Computed values

Q: What does r2SCAN give for Sc3Pt5 (Cmmm)?
A: The colour CIELAB (L*) is 76, the colour CIELAB (a*) is 3, the colour CIELAB (b*) is 1 and the colour CIELAB (C*) is 3.

Q: What does r2SCAN give for Sn$_{3}$InMg$_{12}$ (#123)?
A: The colour CIELAB (L*) is 90, the colour CIELAB (a*) is -1, the colour CIELAB (b*) is 1 and the colour CIELAB (C*) is 1.